First-principles data

Cs5AsP4S12 in P42/m by r2SCAN+rVV10 -> electron effective mass m* 4.40 m_0
SrAg(SeO3)2 in C2/c by r2SCAN -> electron effective mass m* 11.00 m_0